Calculated properties

r²SCAN with spin–orbit coupling predicts that holes in Cu3NbTe3S (space group R3m) (remark: The undoped crystal's own electrons and holes change the coefficient by 10 μV/K or more up to 10¹⁸ per cm³ at 900 K, and the second set's often at heavier doping and lower temperature too. Those values hang on the gap, and on giving electrons and holes the same relaxation time. r2SCAN usually makes a gap too narrow. HSE06 gives these bands a gap of 1.39 eV) has a S (600 K, doping 1e+18 cm⁻³) of 485 uV/K, a S (600 K, doping 1e+19 cm⁻³) of 291 uV/K, a S (600 K, doping 1e+20 cm⁻³) of 133 uV/K and a S (600 K, doping 1e+21 cm⁻³) of 87 uV/K.
HSE06 with spin–orbit coupling gives p-type carriers in In$_4$P$_4$SZn (space group R3m, no. 160) a S (600 K, doping 1e+18 cm⁻³) of 564 uV/K, a S (600 K, doping 1e+19 cm⁻³) of 368 uV/K, a S (600 K, doping 1e+20 cm⁻³) of 186 uV/K and a S (600 K, doping 1e+21 cm⁻³) of 51 uV/K.
HSE06 with spin–orbit coupling gives electrons in the conduction band of Mg$_2$N$_2$Zn (space group C2/m, no. 12) a S (600 K, doping 1e+18 cm⁻³) of -400 uV/K, a S (600 K, doping 1e+19 cm⁻³) of -210 uV/K and a S (600 K, doping 1e+20 cm⁻³) of -71 uV/K.
r²SCAN with spin–orbit coupling gives p-type carriers in CaMgSi (space group Pnma, no. 62) (remark: The undoped crystal's own electrons and holes change the coefficient by 10 μV/K or more up to 10¹⁸ per cm³ at 300 K, up to 10¹⁹ at 600 K and up to 10²⁰ at 900 K, and the second set's often at heavier doping and lower temperature too. Those values, of which some even have their sign reversed, hang on the gap, and on giving electrons and holes the same relaxation time. r2SCAN usually makes a gap too narrow. HSE06 gives these bands a gap of 0.29 eV) a S (600 K, doping 1e+18 cm⁻³) of -13 uV/K, a S (600 K, doping 1e+19 cm⁻³) of 79 uV/K, a S (600 K, doping 1e+20 cm⁻³) of 150 uV/K and a S (600 K, doping 1e+21 cm⁻³) of 69 uV/K.
HSE06 with spin–orbit coupling gives electrons in Ca2Mg2GeSi (space group P4mm) a S (600 K, doping 1e+18 cm⁻³) of -103 uV/K, a S (600 K, doping 1e+19 cm⁻³) of -390 uV/K, a S (600 K, doping 1e+20 cm⁻³) of -229 uV/K and a S (600 K, doping 1e+21 cm⁻³) of -89 uV/K.
HSE06 with spin–orbit coupling gives electrons in the conduction band of InSbSe (space group Pm, no. 6) a S (600 K, doping 1e+18 cm⁻³) of -465 uV/K, a S (600 K, doping 1e+19 cm⁻³) of -272 uV/K, a S (600 K, doping 1e+20 cm⁻³) of -126 uV/K and a S (600 K, doping 1e+21 cm⁻³) of -72 uV/K.
r²SCAN with spin–orbit coupling predicts that electrons in the conduction band of CaMg$_2$N$_2$ (space group P$\bar{3}$m1, no. 164) has a S (600 K, doping 1e+18 cm⁻³) of -508 uV/K, a S (600 K, doping 1e+19 cm⁻³) of -325 uV/K, a S (600 K, doping 1e+20 cm⁻³) of -200 uV/K and a S (600 K, doping 1e+21 cm⁻³) of -89 uV/K.
r²SCAN with spin–orbit coupling gives electrons in the conduction band of Au$_5$O$_2$Rb$_7$ (space group Immm, no. 71) (remark: The undoped crystal's own electrons and holes change the coefficient by 10 μV/K or more up to 10¹⁸ per cm³ at 900 K, and the second set's often at heavier doping and lower temperature too. Those values hang on the gap, and on giving electrons and holes the same relaxation time. r2SCAN usually makes a gap too narrow) a S (600 K, doping 1e+18 cm⁻³) of -481 uV/K, a S (600 K, doping 1e+19 cm⁻³) of -290 uV/K, a S (600 K, doping 1e+20 cm⁻³) of -133 uV/K and a S (600 K, doping 1e+21 cm⁻³) of -46 uV/K.
r²SCAN with spin–orbit coupling gives p-type carriers in HgS (space group P6$_3$/m, no. 176) (remark: The undoped crystal's own electrons and holes change the coefficient by 10 μV/K or more up to 10¹⁸ per cm³ at 300 K, up to 10¹⁹ at 600 K and up to 10²⁰ at 900 K, and the second set's often at heavier doping and lower temperature too. Those values, of which some even have their sign reversed, hang on the gap, and on giving electrons and holes the same relaxation time. r2SCAN usually makes a gap too narrow. HSE06 gives these bands a gap of 0.67 eV) a S (600 K, doping 1e+18 cm⁻³) of -16 uV/K, a S (600 K, doping 1e+19 cm⁻³) of 166 uV/K, a S (600 K, doping 1e+20 cm⁻³) of 127 uV/K and a S (600 K, doping 1e+21 cm⁻³) of 26 uV/K.